Computed values

With r²SCAN, we obtain for Pb3S2F2 in I213 a conventional cell volume of 748.4 Å³ and a number of formula units Z of 4.
Calculations on GaBi in P2/m with MACE-MPA-0 (machine-learned potential) (remark: doubtful) yield a cell volume V (2 atoms) of 52.37 Å³.
With r²SCAN, we obtain for F5LiSn in C2/c a cell volume of 397.9 Å³, a number of atoms in the cell of 28 and a volume per atom of 14.21 Å³.
With GGA-PBEsol, we obtain for K2O6PoTi in Fm-3m a unit cell volume of 513.7 Å³ and a number of formula units Z of 4.
Calculations on CuNi2Ti5 in I4/mmm with mBEEF yield a unit cell volume of 227.1 Å³ and a number of formula units Z of 2.
Calculations on Sn3Ge2Se10 in P-3m1 with r2SCAN+rVV10 (remark: doubtful: it relaxed to a cell whose proportions differ from the given one's by over 8%) yield a volume of the conventional unit cell of 374.2 Å³ and a number of formula units Z of 1.
With HISS, we obtain for Se5Sn4Sr in Immm a unit cell volume (20 atoms) of 559.5 Å³ and a volume per atom of 27.98 Å³.
With BEEF-vdW, we obtain for CsPrS2 in R-3m a unit cell volume (hexagonal axes) of 388.3 Å³ and a number of formula units Z of 3.